DFT results

compound	symmetry	functional	Cv(50 K) [J/(mol K)]	Cv(100 K) [J/(mol K)]	Cv(200 K) [J/(mol K)]	Cv(298 K) [J/(mol K)]	Cv(600 K) [J/(mol K)]	Cv(1000 K) [J/(mol K)]
CuZr5Sb3	#193	r²SCAN	66.6	152.1	202.5	214.2	221.4	223.2